At the r²SCAN level, ordered Ge0.4375Si0.5625 (P1, no. 1) shows a m_e* of 0.33 m₀.
At the GGA-PBEsol level, Co3Cu3Pt2 (R-3m, no. 166) (1/1 SL) shows a net spin moment of 0.7 μB/atom.
According to r²SCAN+D3(BJ), Sn3Te10V2 (C2/m, no. 12) has a volume of 29 Å³ per atom.
At the r²SCAN+rVV10 level, C18H12ClCu2N4O2 (Ama2, no. 40) shows a principal EFG component V_zz at the O site of 10.8 ×10²¹ V/m², an electric field gradient asymmetry η at the oxygen nucleus of 0.58, a magnitude of the O quadrupole coupling constant of 6.69 MHz, a highest NQR transition frequency for O of 1.90 MHz, a principal EFG component V_zz at the Cl site of 4.99 ×10²¹ V/m² and an electric field gradient asymmetry η at the chlorine nucleus of 0.15.